We ran r2SCAN+rVV10 on CsTlBr3 in Fm-3m and found that its total magnetic moment is 0.00 μB/formula unit.
When O₄TaTi in P4̄m2 is calculated with PBE (remark: another spin order may be lower), the total magnetic moment is 0.91 μB/formula unit.
We ran r2SCAN on AuPb₂Rb in Cmcm and found that its total magnetic moment is 0.00 μB/formula unit.
We ran r2SCAN on In₂O in Cmcm and found that its total magnetic moment is 0.00 μB/formula unit.
When PtTe₂ in Pbca is calculated with r2SCAN+rVV10, the total magnetic moment is 0.00 μB/formula unit.
When Zr2CoNi3Si4 in C222 is calculated with LDA (remark: another spin order may be lower), the total magnetic moment is 0.78 μB/formula unit.
When Cs₃F₉MnNi₂ in P6₃/mmc is calculated with PBE+U, the total magnetic moment is 0.00 μB/formula unit.
When Cs₃F₈Fe₂Na in C2 is calculated with PBE+U (remark: another spin order may be lower), the total magnetic moment is 7.99 μB/formula unit.
We ran r2SCAN on O₄PrTa in I4₁/amd (remark: 4f moments left out) and found that its total magnetic moment is 0.00 μB/formula unit.
When Li₂NaP in Fm3̄m is calculated with r2SCAN+rVV10, the total magnetic moment is 0.00 μB/formula unit.
When Zr8C4O in P-4m2 is calculated with r2SCAN, the total magnetic moment is 0.00 μB/formula unit.
We ran PBEsol on CrN₄NbTa₂ in R3m (remark: doubtful: this method may have relaxed the cell to another structure than the given one) and found that its total magnetic moment is 0.22 μB/formula unit.
We ran r2SCAN on NaMnCl3 in R-3 (remark: other calculations of this phase find no net moment) and found that its total magnetic moment is 5.0 μB/formula unit.
We ran vdW-DF on Br₂Cu₃O₄Sr₂ in I4/mmm and found that its total magnetic moment is 0.00 μB/formula unit.
When Fe₆MnPt in P4/mmm is calculated with PBEsol (remark: another spin order may be lower), the total magnetic moment is 16.28 μB/formula unit.
We ran PBE on T2-B₂SiV₅ and found that its total magnetic moment is 0.00 μB/formula unit.